{"formula": "SrGd2O4", "sg": "Pnma, no. 62", "case": "T = 300 K", "xc": "r2SCAN meta-GGA", "median heat-carrier MFP [nm]": 18, "median vg of heat-carrying phonons [km s⁻¹]": 2.5, "κ-weighted median phonon relaxation time [ps]": 6.3}